Computed values

Formula & Functional & Work of separation [J m⁻²] & Shortest nearest-neighbor distance across the interface [Å] & Interface dipole barrier [eV] \\
\hline
Pnma YScO3(110) on P2/c YTaO4(001) & r2SCAN+rVV10 & 2.17 & 2.12 & -0.767 \\